r²SCAN+rVV10 predicts that Hf2N2Se in P63/mmc (temperature: 300) has a share of the heat-carrying phonons' scattering that is by four-phonon collisions at 300 K by the Boltzmann equation in r2SCAN of 5 % and a free path beyond which half of the heat is carried at 300 K by the Boltzmann equation in r2SCAN of 41.7 nm.

r²SCAN predicts that delafossite CuCoO2 in R-3m (temperature: 300, grain: 20) has a share of the heat-carrying phonons' scattering that is by four-phonon collisions at 300 K by the Boltzmann equation in r2SCAN of 12 % and a free path beyond which half of the heat is carried at 300 K by the Boltzmann equation in r2SCAN of 138.7 nm.